DFT results

Calculations on c-BN with AM05 yield a unit-cell volume (Z = 4) of 46.88 Å³. Calculations on SbAs (Fm-3m) with r²SCAN+rVV10 yield a unit-cell volume (Z = 4) of 193.0 Å³ and a volume per atom of 24.13 Å³. With PET-OMAD-S (machine-learned potential), we obtain for VGe₂ (P6₂22) a unit-cell volume of 127.9 Å³, a number of atoms in the cell of 9 and a volume per atom of 14.21 Å³. Calculations on LaNb₂C₃ (Immm) with r²SCAN yield a unit-cell volume of 174.6 Å³ and a number of formula units Z of 2. Calculations on InGa₂N₃ (Imm2) with LDA yield a unit-cell volume of 147.6 Å³ and a number of atoms in the cell of 12. Calculations on C₄H₁₂N₁₀O₈ (P-1) with r²SCAN+rVV10 yield a unit-cell volume of 306.7 Å³ and a number of formula units Z of 1. Calculations on NbN (I4₁md) with SCAN yield a unit-cell volume of 86.53 Å³ and a number of atoms in the cell of 8. Calculations on GaSc₃N₄ (R-3m) with SCAN yield a unit-cell volume (hexagonal axes) of 260.9 Å³ and a number of formula units Z of 3.